Simulation summary

compound & symmetry & case & theory & formation energy at the VBM for charge state +1 [eV] & formation energy at the VBM for charge state 0 [eV] & formation energy at the VBM for charge state -1 [eV] \\
\hline
Cd4TeSeS2 & I-42m & N on Te's site, in the growth that favours it most & r2SCAN+rVV10 with HSE06 band edges & 3.88 & 3.60 & 3.70 \\